DFT results

Formula	Space group	Theory	Result
SrNiIn2	Cmcm	r2SCAN meta-GGA	calculated density 6.64 g/cm^3; decomposition energy ΔEd (compound minus competing phases) 52 meV per atom; cohesive energy per atom 3.23 eV/atom; density of states at the Fermi level 0.47 per eV per atom
rock salt magnesium sulfide	Fm-3m	r2SCAN meta-GGA	calculated band gap 3.5 eV